Cu<sub>2</sub>BeSiTe<sub>4</sub> (space group I-42m), temperature: 300, mass of: Be, mass: 65.4 by Boltzmann equation in r2SCAN, with Be's mass set to 65.4 => share of κ<sub>lat</sub> due to interband phonon tunnelling at 300 K (r2SCAN, Boltzmann equation, mass substitution on one element) 0.85 %, relative weight of four-phonon processes in the scattering of heat-conducting phonons at 300 K after changing the mass of one atomic species (r2SCAN Boltzmann transport) 13.3 %, κ-weighted median phonon MFP at 300 K with mass substitution on one element (Boltzmann transport, r2SCAN meta-GGA) 115.9 nm, κ<sub>ph</sub>,a (300 K, r2SCAN BTE, modified mass for one atomic species) 12.04 W m⁻¹ K⁻¹, b-axis lattice thermal conductivity at 300 K (BTE, r2SCAN) with the atomic mass of one element changed 12.04 W m⁻¹ K⁻¹, phonon thermal conductivity in the c direction at 300 K from the BTE with r2SCAN force constants and one element assigned a different mass 9.01 W m⁻¹ K⁻¹